DFT (r2SCAN) run on CaMgRh [P-62m] finished: L* (CIELAB colour) = 80, color coordinate a* = 4, b* value = -1, CIELAB chroma = 4
DFT (r2SCAN) run on Ag2Au3In [Cmmm] finished: L* (CIELAB colour) = 90, color coordinate a* = -3, b* value = 8, CIELAB chroma = 9